We ran r²SCAN on Ti2CrCoPt2Al2 (No. 115) and found that its total spin moment per formula unit is 1.00 μB.
We ran r²SCAN on In2W2O5 (No. 12) and found that its total spin moment per formula unit is 0.17 μB.
When Ta5VPt2 (No. 115) is calculated with r²SCAN, the total spin moment per formula unit is 0.98 μB.
We ran HSE on Sr2IrO4 (No. 123) and found that its total spin moment per formula unit is 0.00 μB.
We ran r2SCAN+U on LiCuMg5NiO8 (Immm) and found that its total spin moment per formula unit is 0.00 μB.
We ran GGA-PBE on ErRuNiSi2 (No. 119) (remark: another spin order may be lower) and found that its total spin moment per formula unit is 2.56 μB.
We ran HSE on ZnFe2O4 (No. 148) and found that its total spin moment per formula unit is 0.00 μB.
We ran r2SCAN+rVV10 on AgRhSe2 (No. 160) and found that its total spin moment per formula unit is 0.00 μB.
We ran r²SCAN on DyTi2Ir2 (I4/mmm) (remark: 4f moments left out) and found that its total spin moment per formula unit is 0.00 μB.
When Ti2MoCo (No. 123) is calculated with MS-PBEl, the total spin moment per formula unit is 0.36 μB.
We ran r2SCAN+U on Ge2VO6 (No. 136) and found that its total spin moment per formula unit is 0.00 μB.
We ran PBEsol+SOC on U2Ir2Sn (No. 127) (remark: doubtful; other calculations of this phase find no net moment) and found that its total spin moment per formula unit is 1.01 μB.